At the r2SCAN level, PuMgO4 (#65) shows a magnetic moment per formula unit of 0.00 μB.